Simulation summary

Ta-Nb compound Ta₂Nb (space group P3̄m1) by RPBE => DFT-RPBE adsorption energy E_ads of O -2.338 eV